First-principles data

Compound; Symmetry; Case; Functional; Frequency ω at which the normalized cumulative κ_L of 100 nm grains reaches 50% [cm-1]; Frequency ω at which the normalized cumulative κ_L of 100 nm grains reaches 90% [cm-1]
orthorhombic AlSnO(BO3); Pnma; T/K = 600; DFT (r2SCAN); 74; 402
monoclinic CaBiO2Cl; P2_1/m; T/K = 300; DFT (r2SCAN); 56; 340
MnGa2WO8; Cmmm; at 600 K; r2SCAN+U; 132; 438
orthorhombic La3GaO6; Cmc2_1; T/K = 300; DFT (r2SCAN); 56; 183
trigonal Y6NiSi2S14; P3; T/K = 600; DFT (r2SCAN); 47; 110
trigonal MnRhTeO6; P-31c; T/K = 600; r2SCAN+U; 91; 224
triclinic Ba2NiTe4O10Cl2; P-1; T/K = 600; r2SCAN+U; 40; 331
La3CuSiSe7; P63; at 600 K; r2SCAN+rVV10; 36; 89